Computed values

anti-CdI2-type Ta2C was studied in HSEsol, where its conventional cell volume (3 atoms) equals 40.53 Å³. SnY2Te [#123] was studied in r2SCAN+rVV10, where its conventional cell volume (Z = 1) equals 117.8 Å³. Al8P2As4BiSb [#121] was studied in PET-OMat-S (machine-learned potential), where its conventional cell volume equals 789.1 Å³, its number of formula units Z equals 2 and its volume per atom equals 24.66 Å³. ScTe3 [#63] was studied in r2SCAN+D3(BJ), where its conventional cell volume (16 atoms) equals 446.1 Å³.